Computed values

NbOs3K2O12 (C2) by r²SCAN => convex hull distance ΔE_hull 39 meV per atom, cohesive energy 5.34 eV per atom, crystal density 5.82 g/cm^3, DFT+SOC formation energy -1.650 eV per atom
Mo2BiAgO8 (I-4m2) by r²SCAN => convex hull distance ΔE_hull 61 meV per atom, cohesive energy 4.97 eV per atom, crystal density 5.74 g/cm^3, DFT+SOC formation energy -1.655 eV per atom
Li2GeI4 (I4/mmm) by BEEF-vdW => calculated smallest direct gap 1.073 eV
ReBa2KO6 (P21/c) by r2SCAN with spin–orbit coupling => energy separation of the spin-split valence bands 0.00 meV, valence-band linear Rashba/Dresselhaus spin-splitting coefficient 0.00 eV Å, conduction-band spin splitting 0.00 meV, conduction-band spin-splitting coefficient α 0.00 eV Å
Hf2TiIn (P4/mmm) by r²SCAN => intraband plasma frequency 2.57 eV, rms electron group velocity at EF 2.68 ×10⁵ m/s, resistivity–mean free path product (ρλ) 22.2 ×10⁻¹⁶ Ω m², ħω_p,min 2.26 eV, Drude plasma energy (maximum over directions) 2.71 eV, best-axis ρλ 20.1 ×10⁻¹⁶ Ω m²
RuCsTeO6 (Imma) by r²SCAN => electron band mass 2.60 m_0
AuAsP2O8 (C2/m) by r²SCAN => me* along b 0.52 m_0, me* along [101] 0.71 m_0, electron mass 4° off the [10−1] direction 4.1 m_0
Zr12CsSi12Te8Se4Br (Cmmm) by r2SCAN+rVV10 => crystal density 5.84 g/cm^3, cohesive energy 5.34 eV per atom, total DOS at the Fermi energy 0.167 per eV per atom
scheelite-type MoCaO4, Ca_Mo center by r2SCAN with HSE06 band edges => unpaired-spin count for q = -4 0.00
Sc3KO4 (R-3m) by PBEsol => bulk modulus B0 137 GPa
AuBa2P (R-3m) by MACE-MPA-0 (machine-learned potential) => softest optical mode frequency at q = 0 (negative if unstable) 47.36 cm-1
Cu3AsS2Se2 (I-42m), random alloy by r²SCAN => avg. NN spacing (Cu–S) 2.27 angstrom, avg. NN spacing (Cu–Se) 2.40 angstrom, avg. NN spacing (As–S) 2.30 angstrom, avg. NN spacing (As–Se) 2.42 angstrom
RuCrSrP2 (I-4m2) by r2SCAN with spin–orbit coupling => orbital moment μL of Ru for spins parallel to the c axis -0.002 μB, orbital moment μL of P for spins parallel to the c axis 0.003 μB, orbital magnetic moment of ruthenium with spins along the a axis -0.005 μB, orbital magnetic moment of phosphorus with spins along the a axis 0.001 μB
Nb2BaO6 (Pbam) by r²SCAN => mean Ba Bader volume 23.0 Å3, mean Nb Bader volume 9.3 Å3, mean O Bader volume 13.9 Å3
MoNi12Al3 (P4/mmm) by r²SCAN => mean Mo Bader volume 12.5 Å3, mean Ni Bader volume 12.5 Å3, mean Al Bader volume 5.1 Å3
YScGaAl (F-43m) by r²SCAN => unscreened free-electron (Drude) plasma energy 3.83 eV, lowest plasmon frequency 13.96 eV, plasmonic figure of merit −ε′/ε″ at 633 nm 0.01, solar absorptance of an opaque sample 42 %, VLT (10 nm film) 17 %, mean interband ε″ (800–2500 nm) 24